With r²SCAN with HSE06 band edges, we obtain for Al on the Si site in Pr4Na5Si4O16F (I-4) (optimal growth conditions for forming the defect) a ΔHf (EF = E_VBM + Eg/2) of 0.13 eV.
With r²SCAN+rVV10 with HSE06 band edges, we obtain for a missing Cd atom in SnCdAg2SeS3 (Cm) (optimal growth conditions for forming the defect) (remark: further charges may be stable) a ΔHf (EF = E_VBM + Eg/2) of 1.61 eV.
Calculations on a native O interstitial in Al2SrGeO6 (C2/c) (optimal growth conditions for forming the defect) with r²SCAN with HSE06 band edges yield a ΔHf (EF = E_VBM + Eg/2) of 2.33 eV.
Calculations on Li on the Mg site in ZrMgN2 (R-3m) (optimal growth conditions for forming the defect) with r²SCAN with HSE06 band edges yield a ΔHf (EF = E_VBM + Eg/2) of 1.20 eV.